Calculated properties

Calculations on the F–vacancy complex (F_O–V_Y) in bixbyite yttrium oxide with HSE (remark: the host may rearrange around F_O–v_Y(+2); the host may rearrange around F_O–v_Y(+1)) yield a (2+/1+) CTL above the VBM of 0.70 eV and a (2+/1+) CTL below the CBM of 4.95 eV. Calculations on the (20-1) face of WSi15C16 (space group Cm) with r²SCAN (remark: may be polar) yield a γ_surf of 2.6 J/m2. Calculations on Y3FeC (space group Cmcm) with GGA-PBEsol yield a maximum local moment m_max of 1.55 Bohr magnetons, a saturation magnetic polarisation J_s of 0.00 T, a magnitude of the spin polarization at the Fermi level of 0.00 % and a magnetic energy difference ΔE = E_other − E_FM (lowest-energy other order) of -21 meV per magnetic atom. Calculations on LiGaO2 (space group Pna21) with HSE yield a calculated direct band gap of 5.09 eV and a calculated E_g^SOC of 5.09 eV. Experimentally, it has a band gap of 5.2 eV and a band gap of 5.6 eV (orthorhombic).